DFT results

We ran r2SCAN + spin-orbit coupling on BaPtF in No. 166 (remark: The undoped crystal's own electrons and holes change the coefficient by 10 μV/K or more up to 10¹⁹ per cm³ at 600 K and up to 10²⁰ at 900 K, and the second set's often at heavier doping and lower temperature too. Those values, of which some even have their sign reversed, hang on the gap, and on giving electrons and holes the same relaxation time. r2SCAN usually makes a gap too narrow. HSE06 gives these bands a gap of 0.75 eV) and found that its intrinsic a-axis conductivity per unit relaxation time (σ_a/τ) at T = 300 K is 0.00048 ×10¹⁸ per Ω m s, its intrinsic a-axis conductivity per unit relaxation time (σ_a/τ) at T = 600 K is 0.13 ×10¹⁸ per Ω m s, its intrinsic a-axis conductivity per unit relaxation time (σ_a/τ) at T = 900 K is 1.0 ×10¹⁸ per Ω m s, its intrinsic c-axis conductivity normalised by the relaxation time τ at 300 K is 0.00027 ×10¹⁸ per Ω m s, its intrinsic c-axis conductivity normalised by the relaxation time τ at 600 K is 0.071 ×10¹⁸ per Ω m s and its intrinsic c-axis conductivity normalised by the relaxation time τ at 900 K is 0.52 ×10¹⁸ per Ω m s. We ran r²SCAN on SrRuO3 in No. 65 and found that its density of states at the Fermi energy is 0.27 per eV per atom. We ran HSE06 on the Y_Zr-Al_Hf complex in ordered Hf0.5Zr0.5O2 in No. 7 (an ordered alloy) (remark: shallow levels aren't counted) and found that its minimum stable charge is -2 e. In the lab, Sr3ZnNb2O9 (P-3m1) shows a density of 5.667 g/cm³ (1:2 ordered hexagonal perovskite, theoretical density from lattice parameters). When Sr3ZnNb2O9 in P-3m1 is calculated with r²SCAN, the modulus of rigidity (G) is 66.5 GPa, the tensile modulus is 175 GPa, the Poisson's ratio σ is 0.31, the ρ_calc is 5.63 g/cm3, the bulk modulus is 157 GPa and the universal anisotropy index A^U is 0.43.